{"compound": "AuIn", "space_group": "Pm-3m", "method": "optB88-vdW", "unit cell volume [Å³]": 43.54, "number of atoms in the cell": 2}
{"compound": "Li₂In₂TeSe₃", "space_group": "Pm, #6", "method": "r2SCAN+rVV10", "unit-cell volume [Å³]": 182.4, "number of atoms in the cell": 8, "volume per atom [Å³]": 22.80}